First-principles data

- Nd2Cu2O5 (Pbam): r²SCAN volume of the unit cell 215.3 Å³, number of atoms in the cell 18
- MoPd2Ag (P4/mmm): r²SCAN volume of the conventional unit cell 61.92 Å³, number of formula units Z 1